Computed values

Formula  Space group  Case  Theory  Remark  Result
Zn<sub>3</sub>MnF<sub>8</sub>  Cm  -  r2SCAN+U  -  E<sub>hull</sub> 69 meV/atom; ρ<sub>calc</sub> 4.03 g/cm³
Al<sub>3</sub>NbMo<sub>4</sub>  P4/mmm  -  r2SCAN meta-GGA  -  mean atomic volume 15.7 Å3/atom
Al2O3  C2/m  Li migration by the interstitial mechanism, θ-phase, charge +1  r2SCAN meta-GGA  -  barrier to migration in the [0 1 0] direction 0.38 eV; activation barrier for migration along the (2 0 -1) plane (upper bound) 1.32 eV; activation barrier for 3D migration (upper bound) 1.85 eV
Ni<sub>2</sub>CuAl  P4/mmm  -  EAM (force field)  doubtful: it relaxed to a cell whose proportions differ from the given one's by over 8%  bulk elastic modulus 65 GPa
Sc<sub>4</sub>HfTiIn<sub>6</sub>  I4/mmm  (001) plane strained biaxially by +2.25%  r2SCAN meta-GGA  -  lattice parameter along the a axis 4.531 Å; ρ<sub>calc</sub> 6.862 g/cm³; mean nearest-neighbor separation 3.111 Å; shortest bond length from Hf to its first coordination sphere 3.077 Å; maximum distance from Hf to its first-shell neighbors 3.204 Å
Cu<sub>2</sub>HfS<sub>3</sub>  P2<sub>1</sub>/m  -  r2SCAN with spin–orbit coupling  The undoped crystal's own electrons and holes change the coefficient by 10 μV/K or more up to 10¹⁸ per cm³ at 600 K and up to 10¹⁹ at 900 K, and the second set's often at heavier doping and lower temperature too. Those values hang on the gap, and on giving electrons and holes the same relaxation time. r2SCAN usually makes a gap too narrow  electrical conductivity per relaxation time σ/τ of the undoped material at 600 K 0.0088 ×10¹⁸ per Ω m s; electrical conductivity per relaxation time σ/τ of the undoped material at 900 K 0.14 ×10¹⁸ per Ω m s
Ir<sub>3</sub>Pb<sub>2</sub>Al  P4/mmm  at the lattice parameters of Ir<sub>3</sub>Ga<sub>2</sub>Al  r2SCAN meta-GGA  -  mean nearest-neighbor separation 2.581 Å; average of the 8 shortest interatomic distances from the Pb site 2.672 Å
ZnTiO<sub>3</sub>  P-1  -  r2SCAN+D3(BJ)  without LO-TO splitting  highest optical phonon frequency at Γ 848 cm⁻¹